* monolayer WSi2N4/Sc(10-10): r2SCAN+rVV10 unrelaxed work of separation 0.380 J/m², spacing 2.66 Å, work function of the contact 3.66 eV, change of vacuum level on adding the sheet -0.745 eV
* monolayer PbI2/CoSi2(110): r2SCAN+rVV10 unrelaxed work of separation 0.254 J/m², spacing 3.49 Å, work function of the contact 4.98 eV, change of vacuum level on adding the sheet -0.322 eV
* monolayer PtTe2 on Bi(01-12): r2SCAN+rVV10 unrelaxed work of separation 0.399 J/m², spacing 3.46 Å, work function of the contact 4.15 eV
* monolayer ZrSe3 on Co(0001): r2SCAN+rVV10 (remark: the sheet didn't stay whole) unrelaxed work of separation 1.895 J/m², spacing 2.213 Å, work function of the contact 4.962 eV, change of vacuum level on adding the sheet 0.130 eV